cubic CsNa$_4$Au$_3$F$_{12}$ [Im-3] / r2SCAN / site moments (Au) 0.38 μB / site moments (F) 0.06 μB
cubic Co$_3$Ga [Fm-3m] / r2SCAN / site moments (Ga) -0.03 μB
Ca2CeMoO6 [P21/c] / r²SCAN+U / site moments (Ce) 0.12 μB / site moments (Mo) 1.09 μB
cubic HfVMn$_2$ [Fm-3m] / r2SCAN / site moments (Hf) -0.31 μB / site moments (V) -2.28 μB / site moments (Mn) 3.07 μB